DFT results

compound  symmetry  functional  contrast of the reflectance between polarisations at 633 nm [points]  mean ε2 of the transitions between bands from 800 to 2500 nm  mean absorption of a small sphere in water from 700 to 1350 nm [μm² per μm³]  mean absorption of a small sphere in water from 400 to 700 nm [μm² per μm³]
anti-ThCr2Si2-type Er2BiO2  I4/mmm  r2SCAN  65  2.3  2.32  28.5